r2SCAN predicts that the (010) surface of Ni7In2GaN2 [Amm2] (no spin) has a work function of 4.56 eV.

PBEsol predicts that Ag₂Al₇ (112̄0) [P3̄1m] (7.6-Å-thick slab) has a work function of 4.23 eV.

r2SCAN predicts that BiPd₃ (001) [Pmma] (terminated by half a layer of Pd, with PdBi beneath) has a work function of 4.55 eV.

r2SCAN predicts that A15 AuZr₃ (100) (terminated by half a layer of Zr, with Zr₂Au beneath) has a work function of 3.52 eV.

r2SCAN gives the (110) surface of ZnGa4Al5 [P2/m] (4.1 Å film) a work function of 4.22 eV.

r2SCAN predicts that Ba₆O₁₄Ru₃ (0001) [P3] (terminated by half a layer of O, with 3 O beneath) has a work function of 3.80 eV.

r2SCAN+rVV10 predicts that the (101) surface of MgHf4Zn [P4/mmm] (12.2 Å film) has a work function of 3.42 eV.

r2SCAN gives the (103) surface of SrPt2Al2 [I4/mmm] (ending in Al over Pt) a work function of 3.62 eV.

r2SCAN predicts that the (111) surface of C15 LaPt2 [Fd-3m] (ending in La over 3 Pt) has a work function of 2.19 eV.

r2SCAN+rVV10 gives AsBi₂Te (0001) [R3̄m] (Te-terminated, with Bi beneath) a work function of 4.72 eV.

r2SCAN predicts that Br_{Se} in a sheet of NbS₃SeW (on 1 of 6 sublattice sites) (remark: doubtful) has a work function of 5.94 eV.

LDA predicts that CHfN₂Nb₃ (100) [Imm2] (11.0-Å-thick slab) has a work function of 3.25 eV.

r2SCAN predicts that Be₂Fe₂GaNi (001) [P4/mmm] has a work function of 4.58 eV.

r2SCAN gives CoSi₃Y₃ (001) [C2/m] (Si-terminated, with Y beneath) a work function of 3.03 eV.

HSE06 predicts that PtRu₆Ta₅ (001) [Immm] (6.3-Å-thick slab) has a work function of 4.81 eV.

r2SCAN gives CaGa₂Ni (130) [Cmcm] (spin-paired calculation) a work function of 3.59 eV.

r2SCAN gives As₂Ni₄Sc (211) [P4₂/mnm] (spin-paired calculation) a work function of 4.51 eV.

r2SCAN gives the (001) surface of chalcopyrite TlCuS2 [I-42d] (ending in TlCu over 2 S) a work function of 3.58 eV.

rev-vdW-DF2 gives a slab cut parallel to the (110) plane of AgMgY₂ (approximately 10 Å thick, with Au on the outermost Ag sites) a work function of 3.74 eV.

rev-vdW-DF2 gives a slab cut parallel to the (110) plane of Ag₈ScZn₂ (~8 Å thick, indexed on the ordered crystal's axes, outermost Ag replaced by Au) a work function of 4.79 eV.

r2SCAN predicts that HfSiV (101) [P4/nmm] (terminated by half a layer of Hf, with Hf beneath) has a work function of 3.43 eV.

r2SCAN gives the (100) surface of MnCo5Al4 [P4/mmm] (ending in MnAl4 over 5 Co) a work function of 3.63 eV.

r2SCAN+rVV10 predicts that HgSe₄Tb₆ (101̄) [C2/m] has a work function of 3.26 eV.

AM05 predicts that a slab cut parallel to the (010) plane of AgLa₂Si (thickness ≈ 9 Å, indices referred to the ordered cell) has a work function of 2.38 eV.